VSbF2 (space group C2/m, monoclinic); r2SCAN+U+rVV10; total magnetic moment: 0.00 μB/formula unit